Crystal, Space group, Theory, Reflectivity for light of wavelength 450 nm [%], Reflectivity for light of wavelength 550 nm [%], Reflectivity for light of wavelength 633 nm [%], Reflectivity for light of wavelength 650 nm [%]
Y4O, Pm-3m, DFT (r2SCAN), 48, 49, 50, 50